First-principles data

Calculations on SnGe4O9 (space group C2) with GW (G0W0 from r²SCAN) yield a calculated min. direct gap of 5.83 eV, a Z_VBM of 0.80, a renormalisation factor Z at the conduction-band minimum of 0.82, a calculated E_g^SOC of 5.68 eV and a calculated direct gap E_g,dir with spin-orbit coupling included of 5.80 eV.